crystal & symmetry & functional & remark & result \\
\hline
orthorhombic ZnSrBaTe$_3$ & Pnma & r²SCAN+rVV10 & - & unsigned quadrupole coupling constant (QCC) of Sr 19.2 MHz; position of the highest-frequency peak in the strontium NQR spectrum 3.14 MHz; V$_{zz}$(Zn) -2.84 ×10²¹ V/m²; quadrupole asymmetry parameter for zinc 0.15; unsigned quadrupole coupling constant (QCC) of Zn 8.37 MHz; position of the highest-frequency peak in the zinc NQR spectrum 2.50 MHz \\
B$_2$GeO$_6$Zn & R$\bar{3}$ & r²SCAN & without LO-TO splitting & maximum zone-center phonon frequency (no LO-TO splitting) 1248 cm⁻¹ \\
trigonal Al$_7$GaZn$_4$ & P-3m1 & r²SCAN & - & spectral reflectance R(λ) at 450 nm 88 %; spectral reflectance R(λ) at 550 nm 86 %; spectral reflectance R(λ) at 633 nm 85 %; spectral reflectance R(λ) at 650 nm 85 % \\
tetragonal Pt$_2$TiHfCa & I-4m2 & HSE & - & minimum optical phonon frequency ω$_{min}$ at the Γ point (imaginary modes negative) 100.2 cm⁻¹ \\